{"compound": "half-Heusler MnNiAs", "method": "DFT (PBE)", "unit-cell volume [Å³]": 178.9, "number of atoms in the cell": 12}
{"compound": "Ni3C (nickel carbide)", "space_group": "P6_322, #182", "method": "DFT (PBEsol)", "unit cell volume [Å³]": 75.65, "number of atoms in the cell": 8}
{"compound": "diamond cubic silicon", "space_group": "Fd-3m, #227", "method": "LAK", "unit cell volume (8 atoms) [Å³]": 163.0, "volume per atom [Å³]": 20.37}
{"compound": "Cs6BiSb", "space_group": "P4/mmm, #123", "method": "LAK", "cell volume V [Å³]": 416.7, "number of atoms in the cell": 8}
{"compound": "In3SbBi2", "space_group": "P3m1, #156", "method": "PET-OMAD-S (machine-learned potential)", "unit cell volume [Å³]": 220.7, "number of formula units Z": 1}
{"compound": "Be12Ta", "space_group": "I4/mmm", "method": "DFT (PBEsol)", "unit cell volume [Å³]": 222.0, "number of formula units Z": 2, "volume per atom [Å³]": 8.539}
{"compound": "WCrGe2Si2", "space_group": "Amm2", "method": "SevenNet-0 (machine-learned potential)", "unit cell volume (Z = 2) [Å³]": 166.0}
{"compound": "rock salt tin monoselenide", "space_group": "Fm-3m, #225", "method": "DFT (PBEsol)", "unit-cell volume [Å³]": 211.3, "number of atoms in the cell": 8}
{"compound": "BaMgIn2", "space_group": "Fm-3m, #225", "method": "r2SCAN meta-GGA", "unit cell volume [Å³]": 478.1, "number of formula units Z": 4}
{"compound": "ZnSc2Se4", "space_group": "Fd-3m, #227", "method": "DFT (PBEsol)", "cell volume V (Z = 8) [Å³]": 1296}
{"compound": "Be4As2Te", "space_group": "P42/nmc", "method": "r²SCAN+rVV10", "cell volume V [Å³]": 235.8, "number of formula units Z": 2}
{"compound": "Sc2PdAu", "space_group": "P4/mmm, #123", "method": "r2SCAN meta-GGA", "cell volume [Å³]": 74.52, "number of formula units Z": 1}
{"compound": "MgCu2In2S5", "space_group": "Cm, #8", "method": "PET-MAD-S 1.6 (machine-learned potential)", "volume of the unit cell [Å³]": 430.5, "number of formula units Z": 2}
{"compound": "In3O4Br", "space_group": "P4/mmm, #123", "method": "DFT (PBEsol)", "unit-cell volume [Å³]": 125.7, "number of formula units Z": 1}
{"compound": "Na2SrTa2O7", "space_group": "I4/mmm, #139", "method": "r²SCAN+rVV10", "cell volume V (Z = 2) [Å³]": 312.0}
{"compound": "SrCaW2S6", "space_group": "P4/mmm", "method": "PET-OMAD-S (machine-learned potential)", "cell volume V [Å³]": 206.6, "number of formula units Z": 1}
{"compound": "In3GaSe4", "space_group": "R3m, #160", "method": "r²SCAN+D3(BJ)", "unit-cell volume (hexagonal axes) [Å³]": 678.2, "number of atoms in the cell": 24, "volume per atom [Å³]": 28.26}
{"compound": "Ni2Co5Cu", "space_group": "Cmmm", "method": "DFT-LDA", "unit-cell volume (16 atoms) [Å³]": 162.1}
{"compound": "Mg2TiGeO6", "space_group": "R3, #146", "method": "r2SCAN meta-GGA", "conventional cell volume (hexagonal axes) [Å³]": 297.1, "number of atoms in the cell": 30}
{"compound": "ScSeO", "space_group": "Cmce, #64", "method": "HSE06 hybrid DFT", "cell volume [Å³]": 369.7, "number of atoms in the cell": 24}
{"compound": "Sc2In2Al3GaN8", "space_group": "C2/m", "method": "PET-MAD-S 1.6 (machine-learned potential)", "unit cell volume (32 atoms) [Å³]": 326.0, "volume per atom [Å³]": 10.19}
{"compound": "Pt4S5Se3", "space_group": "Cm, #8", "method": "DFT (PBEsol)", "conventional cell volume [Å³]": 518.5, "number of atoms in the cell": 24}
{"compound": "zircon-type LuPO4", "space_group": "I41/amd", "method": "DFT (PBEsol)", "unit cell volume (Z = 4) [Å³]": 274.1}
{"compound": "NaErTi2O6", "space_group": "Pmn2_1, #31", "method": "r²SCANh", "unit cell volume [Å³]": 215.0, "number of formula units Z": 2}